Computed values

At the r2SCAN+rVV10 level, YMnInTe3 [Pnma] shows a shortest Mn–Te bond length of 2.69 Å, a shortest Y–Te bond length of 3.07 Å and a shortest In–Te bond length of 3.46 Å.
At the r2SCAN meta-GGA level, MgGa$_2$Te$_2$Se$_2$ [P1, #1] shows a r2SCAN gap without SOC of 2.12 eV.
At the r2SCAN meta-GGA level, BaCoRuO$_5$ [P-1, #2] shows a Curie point T$_c$ of 477 K, a mean-field ordering temperature of 917 K, a Weiss constant θ of -940 K and a total magnon bandwidth W$_{mag}$ of 230 meV.
At the DD-RSH-CAM level, the point defect V$_\text{Te}$ in Ag$_2$SnTeSe$_2$ [Cmc2$_1$, #36] shows an acceptor ionization energy (0/-1) of 0.53 eV and a (0/-1) CTL below the CBM of 0.46 eV.
According to r2SCAN meta-GGA, a Sc$_3$Ru$_3$Ge$_2$B(11-20) slab [P-62m, #189] (2 Ru termination above Ge$_2$B) has an E$_{vac}$ − E$_F$ of 4.57 eV.
At the r2SCAN meta-GGA level, Hf$_2$CoRhBi$_2$ [Pm, #6] shows an atomic volume of 20.6 Å3/atom.
According to r2SCAN+U, LiMnF$_4$·H$_2$O [Pnma, #62] has a Curie point T$_c$ of 33 K, a mean-field ordering temperature of 69 K, a Weiss constant θ of 69 K, a total magnon bandwidth W$_{mag}$ of 18 meV, a spin-wave stiffness coefficient of 9.1 meV Å² and an exchange stiffness constant A$_{ex}$ of 0.16 pJ/m.
According to r2SCAN meta-GGA, NaCa$_3$SbO$_6$ [R-3c, #167] has a V$_{zz}$(Na) of -0.94 ×10²¹ V/m², a Na quadrupolar asymmetry parameter η$_Q$ of 0.00, a Na quadrupolar coupling constant C$_Q$ (absolute value) of 2.36 MHz, a highest nuclear quadrupole resonance frequency of sodium of 1.18 MHz, a V$_{zz}$(Ca) of 2.27 ×10²¹ V/m² and a Ca quadrupolar asymmetry parameter η$_Q$ of 0.89.
According to r2SCAN+U, NaPb$_2$MoF$_8$ [P2/m, #10] has a m$_h$* along [101] of 1.4 mₑ, a m$_h$* at 15° from [10−1] of 11 mₑ and a hole effective mass along b of 35 mₑ.
At the WC level, CdZn7S5Se3 [P3m1] shows a theoretical smallest valence-to-conduction band gap at the same k-point of 1.143 eV.
According to r2SCAN+rVV10 shifted to the HSE06 gap, Tl$_3$LaPu$_2$Se$_6$ [C2/m, #12] has a long-wavelength index of refraction of 2.60, an electronic dielectric constant of 6.77, a refractive index at 589 nm of 2.83, a Δn(λ → ∞) of 0.058, a 589 nm birefringence of 0.164 and an optical absorption edge at 1 μm⁻¹ (direct transitions only) of 2.22 eV.
According to r2SCAN meta-GGA, Ag$_2$PO$_4$ [P2$_1$/m, #11] has an Ag 4d projected DOS at the Fermi level (states/eV per Ag atom) of 0.41, a P 3p projected DOS at the Fermi level (states/eV per P atom) of 0.008 and an O 2p projected DOS at the Fermi level (states/eV per O atom) of 0.22.
According to GFN1-xTB (tight binding), beta-Ga$_2$O$_3$ ((010) in-plane biaxial strain of +3%, no out-of-plane cell relaxation) has an energy relative to the unstrained structure of 16.52 meV per atom and a mean in-plane stress σ$_∥$ (positive = tensile) of 7.305 GPa.
At the r2SCAN+rVV10 level, Ba$_2$Ag [Pnma, #62] shows an electronic density of states at the Fermi level N(E$_F$) of 0.92 per eV per atom.
According to r2SCAN meta-GGA, ZrMoN [P4/nmm, #129] has an electron–phonon mass-enhancement parameter λ of 0.47, a Σλ_ν/λ for the three lowest phonon branches (ν = 1–3) of 27 %, a T$_c$ of 1.6 K, a T$_c$^aniso of 1.9 K, a McMillan T$_c$ of 1.8 K and an Allen–Dynes T$_c$ of 1.8 K.
At the r2SCAN+D3(BJ) level, CsH2I [Pmmn] shows an atomic volume of 30.6 Å3/atom.
According to r2SCAN+rVV10, bilayer LuOBr has a reversible work of separation per unit interface area of 0.277 J/m², a tangential stiffness of 20.2 GPa/nm and a vertical gap between the layers' outermost atomic centres of 2.840 Å.
According to r2SCAN meta-GGA, Cu$_5$NbO$_4$ [P2$_1$/c, #14] has an atomic volume of 12.0 Å3/atom.
According to PBEsol+DMFT at 600 K with a fixed double counting, paramagnetic, Zr$_3$Co$_3$Ge$_2$P [P-62m, #189] (double counting: fixed, bands: pbesol, kelvin: 600) has a band gap of the paramagnetic state from DMFT of 0.0 eV, a DMFT mass enhancement of 1.64, a DMFT Sommerfeld coefficient C$_{el}$/T per formula unit of 42.2 mJ/(mol K²), a largest long-lived local moment along one axis in paramagnetic DMFT of 0.48 μB and a maximum root-mean-square z component of the instantaneous local moment in DMFT of 1.50 μB.
At the r2SCAN+rVV10 level, C8H4ClN2OTl [P21/c] shows a hole effective mass along b of 7.9 mₑ and a m$_h$* along a of 16 mₑ.
According to GGA-PBEsol, Cu$_3$Si [Pm-3m, #221] (lattice fixed to that of Ni$_3$Si) has a DOS within ~0.2 eV of E$_F$ of 0.250 states/eV per atom, a Fermi-surface average of v$_F$ of 10.21 10⁵ m/s, a Drude plasma energy ħω_p averaged over directions of 8.398 eV and a ⟨ρλ⟩ (orientational average) of 7.491 10⁻¹⁶ Ω m².
According to vdW-DF3-opt2, Sc2Zn [I4/mmm] has a theoretical VBM–CBM gap of 0.00 eV.
At the r2SCAN meta-GGA level, V$_3$MoRu$_2$ [P4/mmm, #123] shows a formation enthalpy of -0.29 eV atom⁻¹.
At the r2SCAN+rVV10 level, a CoSi(110) [P2$_1$3]/GeTe(11-20) [R3m] junction shows a shortest nearest-neighbour distance across the interface of 2.37 Å and an interface dipole of 0.0853 eV.
At the r2SCAN+rVV10 level, titanium bismuth oxide glass (Ti$_{0.82}$Bi$_{0.18}$O$_{1.91}$) (remark: a learned potential made the glass) shows a clamped-ion relative permittivity of 5.65 and a static dielectric constant κ of 34.3.
According to r2SCAN+rVV10, CsCo$_2$Se$_3$ [Cmcm, #63] has a shortest Co–Se bond length of 2.31 Å and a shortest Cs–Se bond length of 3.61 Å.
According to EAM (force field), the (11-20) surface of ZrAuCu [P-6m2] (11.2 Å film) has a surface energy of 1.34 J/m².
According to r2SCAN meta-GGA, Fe$_7$Al$_8$ [C2/m, #12] has a modulus of rigidity of 75 GPa and an elastic modulus of 190 GPa.
At the r2SCAN+rVV10 shifted to the HSE06 gap level, LaSe2 [Pma2] shows a theoretical onset–gap separation (E$_{onset}$ − E$_{gap}$) of 1.02 eV, an optical absorption edge at 10 μm⁻¹ (direct transitions only) of 1.59 eV, an α$_{direct}$ at λ = 589 nm of 36 per μm and a η$_{max}$ of an ideal 0.5 μm thick solar cell (direct transitions only) of 6.3 %.
At the r2SCAN+SOC level, a Rh(0001) slab [R-3m, #166] (13.1 Å thick film) shows a surface energy of 2.14 J/m².
At the r2SCAN+U+rVV10 level, Bi$_2$MnBr$_8$ [C2/m, #12] shows a formation enthalpy of -0.91 eV atom⁻¹.
At the r2SCAN + SOC level, hole carriers in Sc$_2$WO$_6$ [P4$_2$/mnm, #136] shows a largest ratio of power factor to scattering time at 300 K of 6.1 ×10¹⁰ W/(m K² s), a largest ratio of power factor to scattering time at 600 K of 16 ×10¹⁰ W/(m K² s) and a largest ratio of power factor to scattering time at 900 K of 25 ×10¹⁰ W/(m K² s).